Calculated properties

With DFT-r2SCAN, we obtain for Na2CeSbS4 in P2/m a Vzz(Sb) of -1.28 ×10²¹ V/m², a (Vxx − Vyy)/Vzz at the Sb site of 0.86, a Sb quadrupolar coupling constant CQ (absolute value) of 16.8 MHz and a Sb NQR frequency ν_NQR (highest line) of 4.56 MHz.
With DFT-r2SCAN, we obtain for LuNpPO in Pmc21 a Vzz(Lu) of 14.5 ×10²¹ V/m², a (Vxx − Vyy)/Vzz at the Lu site of 0.96, a Lu quadrupolar coupling constant CQ (absolute value) of 1228 MHz, a Lu NQR frequency ν_NQR (highest line) of 237 MHz, a Vzz(P) of 0.84 ×10²¹ V/m² and a (Vxx − Vyy)/Vzz at the P site of 0.17.